| crystal | space group | theory | shear modulus [GPa] | Young's modulus [GPa] | experimental value |
|---|---|---|---|---|---|
| AgO | P2_1/c, monoclinic | GGA-PBE | 15 | 42 | - |
| MgHg2 | I4/mmm, tetragonal | r²SCAN | 12 | 33 | - |
| NaHg3O3Cl | R-3 | r2SCAN+rVV10 | 10 | 28 | - |
| LuCoF6 | P-1, triclinic | r2SCAN+U | 23.9 | 46 | - |
| Rh2PdSi | Pnma | GGA-PBE | 71.5 | 192 | - |
| Tm4Ag7In5 | P-43m | GGA-PBE | 22.2 | 61 | - |
| spinel Y2CdS4 | - | r²SCAN | 24 | 65 | - |
| LiAg2VO4 | Pmn2_1, orthorhombic | r2SCAN+rVV10 | 10 | 28 | - |
| orthorhombic CsCaI3 | Pnma, orthorhombic | r2SCAN+rVV10 | 8 | 20 | - |
| W2TcBe3 | P6_3/mmc, hexagonal | r²SCAN | 104 | 272 | - |
| MnFeBe4 | P-3m1, trigonal | r²SCAN | 156.1 | 336 | - |
| PtZnGa | F-43m, cubic | r²SCAN | 15 | 43 | - |
| LuTa3B8 | P6/mmm, hexagonal | r²SCAN | 226 | 535 | - |
| Li2CuSi | F-43m | GGA-PBE | 50 | 120 | - |
| IrPSe | Pmn2_1, orthorhombic | r²SCAN | 106 | 265 | - |
| Heusler Pd2HfAl | Fm-3m | r²SCAN | 22 | 64 | - |
| Cr2UO6 | P-31m, trigonal | r2SCAN+U | 89 | 235 | - |
| Na2BaPb | Fm-3m | r2SCAN+rVV10 | 15 | 36 | - |
| WReB | Ima2, orthorhombic | r²SCAN | 182.5 | 471 | - |
| CdPbPo2 | P2_12_12_1, orthorhombic | r2SCAN+rVV10 | 14 | 35 | - |
| VCrB4 | R3m, rhombohedral | r²SCAN | 242.5 | 556 | - |
| Y2PtSi3 | P6/mmm, hexagonal | r²SCAN | 74 | 184 | - |
| GdNiZnGa3 | Cmcm, orthorhombic | r2SCAN+rVV10 | 61 | 153 | - |
| zircon-type ZrSiO4 | - | GGA-PBE | 97 | 251 | shear modulus 109 GPa (zircon, single crystal, 298 K, isotropic average, nonmetamict), Young's modulus 207 GPa (zircon, ceramic, 5-15% porosity) |